Computed values

1. a-Ge5Sb34Se56S5: r2SCAN+rVV10 (remark: a learned potential made the glass) vibrational entropy (300 K) 5.26 k_B per atom, zero point energy E_ZP 23.7 meV per atom
2. amorphous 57.6ZrO2·37.7SiO2·4.7Ta2O5: r2SCAN+rVV10 (remark: a learned potential made the glass) vibrational entropy (300 K) 2.09 k_B per atom, zero point energy E_ZP 81.3 meV per atom
3. amorphous 61.3Al2O3·38.7HfO2: r2SCAN+rVV10 (remark: a learned potential made the glass) vibrational entropy (300 K) 1.79 k_B per atom, zero point energy E_ZP 84.9 meV per atom
4. amorphous Si83Zn17 oxide: r2SCAN+rVV10 (remark: a learned potential made the glass; the cells have voids) vibrational entropy (300 K) 1.86 k_B per atom, zero point energy E_ZP 99.1 meV per atom
5. a-Ni85N15: r2SCAN meta-GGA (remark: a learned potential made the glass; some cells are partly ordered) vibrational entropy (300 K) 3.37 k_B per atom, zero point energy E_ZP 44.7 meV per atom
6. amorphous 58SiO2·26BaO·16ZrO2: r2SCAN+rVV10 (remark: a learned potential made the glass) vibrational entropy (300 K) 2.26 k_B per atom, zero point energy E_ZP 85.6 meV per atom
7. a-Al0.49Si0.33B0.18O0.85N0.543: r2SCAN+rVV10 (remark: a learned potential made the glass) vibrational entropy (300 K) 1.44 k_B per atom, zero point energy E_ZP 105 meV per atom
8. amorphous Hf42Ti35La18Si5 oxide: r2SCAN+rVV10 (remark: a learned potential made the glass) vibrational entropy (300 K) 2.38 k_B per atom, zero point energy E_ZP 69.6 meV per atom
9. a-Hf0.44Zr0.35Y0.21O1.676N0.146: r2SCAN+rVV10 (remark: a learned potential made the glass) vibrational entropy (300 K) 2.42 k_B per atom, zero point energy E_ZP 66.0 meV per atom
10. a-As38Te25Se37: r2SCAN+rVV10 (remark: a learned potential made the glass) vibrational entropy (300 K) 5.33 k_B per atom, zero point energy E_ZP 23.6 meV per atom
11. amorphous 55La2O3·40Al2O3·5Ta2O5: r2SCAN+rVV10 (remark: a learned potential made the glass) vibrational entropy (300 K) 2.57 k_B per atom, zero point energy E_ZP 66.9 meV per atom
12. amorphous Si66B34 oxynitride with 59% N: r2SCAN+rVV10 (remark: a learned potential made the glass) vibrational entropy (300 K) 1.26 k_B per atom, zero point energy E_ZP 118 meV per atom
13. a-Ge23As17Se60: r2SCAN+rVV10 (remark: a learned potential made the glass) vibrational entropy (300 K) 4.82 k_B per atom, zero point energy E_ZP 28.0 meV per atom
14. a-As5Sb25Te45S25: r2SCAN+rVV10 (remark: a learned potential made the glass) vibrational entropy (300 K) 5.44 k_B per atom, zero point energy E_ZP 23.0 meV per atom
15. amorphous 76SnO2·19.8WO3·4.2In2O3: r2SCAN+rVV10 (remark: a learned potential made the glass) vibrational entropy (300 K) 2.45 k_B per atom, zero point energy E_ZP 70.1 meV per atom
16. Ca68Zr20B7P5 amorphous alloy: r2SCAN meta-GGA (remark: a learned potential made the glass; the alloy has partly unmixed) vibrational entropy (300 K) 4.67 k_B per atom, zero point energy E_ZP 28.6 meV per atom